Simulation summary

Calculations on a (10-10) slab of U3Rb3Ge2O13 (space group No. 190) with r2SCAN+U yield an adsorption energy for H2O bound to a cationic metal or metalloid centre of -0.66 eV, an adsorption energy for CO bound to a cationic metal or metalloid centre of -0.28 eV and an adsorption energy difference (CO minus H2O) at a metal or metalloid cation site of 0.37 eV.
Calculations on AgBaPoF (space group No. 129) with r2SCAN+rVV10 yield an average volume per atom of 26 Å³/atom.
With HSE, we obtain for Sn2CaF11 (space group No. 72) a calculated Eg of 4.5 eV.
Calculations on Hg3SeTe2 (space group No. 119) (+3.6% shear, axes [100] and [001]) with DFT-LDA yield an E_strained − E_unstrained of 2.616 meV atom⁻¹ and a shear stress τ of 0.743 GPa.
With r2SCAN + SOC, we obtain for Cu2Ni2Co (space group No. 164) a m_orb(Co) for M ∥ c of 0.076 Bohr magnetons, a m_orb(Ni) for M ∥ c of 0.045 Bohr magnetons and a local orbital moment on Ni for spin quantisation along the a axis of 0.042 Bohr magnetons.
With r2SCAN+rVV10, we obtain for SbNS (space group No. 14) a N quadrupolar coupling magnitude of 5.63 MHz, a frequency of the uppermost N NQR line of 4.24 MHz, an EFG Vzz (S) of -13.6 ×10²¹ V/m², an electric field gradient asymmetry η at the sulfur nucleus of 0.80, a S quadrupolar coupling magnitude of 22.9 MHz and a frequency of the uppermost S NQR line of 12.6 MHz.
Calculations on Nd2Cu2Cd (space group Cmmm) with r²SCAN yield a wavelength of the reflectance dip of 440 nm and a reflectance at the local minimum of the reflection spectrum of 42 %.
Calculations on CaC2-type yttrium dicarbide with vdW-DF yield a density of states N(E) averaged over approximately EF ± 0.2 eV of 0.257 states/eV per atom and a ⟨vF⟩ of 9.218 10⁵ m/s.
With SG4, we obtain for K2Cs2OAt2 (space group No. 139) a lowest Γ-point phonon frequency excluding acoustic modes (imaginary reported as negative) of 27.06 cm⁻¹.
Calculations on positive charge carriers (holes) in LaP7 (space group No. 14) with r2SCAN + SOC (remark: The undoped crystal's own electrons and holes change the coefficient by 10 μV/K or more up to 10¹⁹ per cm³ at 900 K, and the second set's often at heavier doping and lower temperature too. Those values hang on the gap, and on giving electrons and holes the same relaxation time. r2SCAN usually makes a gap too narrow. HSE06 gives these bands a gap of 1.43 eV) yield a peak thermoelectric power factor per relaxation time at room temperature of 15 ×10¹⁰ W/(m K² s), a peak thermoelectric power factor per relaxation time at 600 K of 21 ×10¹⁰ W/(m K² s) and a peak thermoelectric power factor per relaxation time at 900 K of 23 ×10¹⁰ W/(m K² s).
Calculations on IrRhCeGe2 (space group No. 129) with r²SCAN yield an absolute local spin moment on Ce including SOC of 0.80 Bohr magnetons.
With r²SCAN, we obtain for AgCu7 (space group No. 166) a bulk modulus of 150 GPa.
With r2SCAN + SOC, we obtain for Tl2GeS3 (space group No. 2) an intrinsic conductivity per unit relaxation time (σ/τ) at T = 900 K of 0.00027 ×10¹⁸ per Ω m s.
Calculations on CuTiZr2 (space group No. 123) (under biaxial strain of +3% in the (100) plane) with GGA-PBEsol yield a lowest Γ-point phonon frequency excluding acoustic modes (imaginary reported as negative) of 105.7 cm⁻¹.
Calculations on RhMg (space group No. 12) with r²SCAN yield a g(EF) of 0.34 per eV per atom.
Calculations on Au5La (space group No. 216) with r²SCAN yield a C11 of 148 GPa, a C12 of 107 GPa and a C44 of 16.7 GPa.
With PBEsol+DMFT, we obtain for a Te substitutional on Se in RhFeSe2 (space group No. 115) (6.25% Te substitution) a highest long-lived on-site d-electron moment in the paramagnetic (PM) phase of 1.263 Bohr magnetons and a max. instantaneous d moment of 2.273 Bohr magnetons.
Calculations on C5H5BrCuN3O2 (space group No. 14) with r2SCAN+rVV10 yield an energy offset between the first and second valence bands of 0.00 eV.
Calculations on PdTiHf (space group No. 129) with GGA-PBEsol yield a lowest Γ-point phonon frequency excluding acoustic modes (imaginary reported as negative) of 78.34 cm⁻¹.
With r2SCAN+rVV10, we obtain for C22H27Cl2NSn (space group C2) an average volume of nitrogen atoms by Bader partitioning of 7.3 Å^3, an average volume of hydrogen atoms by Bader partitioning of 6.5 Å^3, an average volume of tin atoms by Bader partitioning of 16.6 Å^3, an average volume of carbon atoms by Bader partitioning of 11.3 Å^3 and an average volume of chlorine atoms by Bader partitioning of 33.5 Å^3.
With r2SCAN+U, we obtain for AlMn3Li2O8 (space group No. 12) a convex hull distance ΔE_hull of 1 meV atom⁻¹ and a density of 4.08 g/cm^3.
With r²SCAN, we obtain for TaLaN2S (space group No. 99) an EFG Vzz (La) of 4.39 ×10²¹ V/m², an electric field gradient asymmetry η at the lanthanum nucleus of 0.00, a La quadrupolar coupling magnitude of 21.9 MHz, a frequency of the uppermost La NQR line of 4.69 MHz, an EFG Vzz (Ta) of 39.2 ×10²¹ V/m² and an electric field gradient asymmetry η at the tantalum nucleus of 0.00.
Calculations on Ru10MnNb5B4 (space group No. 83) with r²SCAN yield an average volume of niobium atoms by Bader partitioning of 12.7 Å^3, an average volume of manganese atoms by Bader partitioning of 10.4 Å^3, an average volume of ruthenium atoms by Bader partitioning of 15.8 Å^3 and an average volume of boron atoms by Bader partitioning of 7.2 Å^3.
With r²SCAN, we obtain for Rb2KTeF (space group No. 123) a Debye temperature (elastic) of 198.9 K.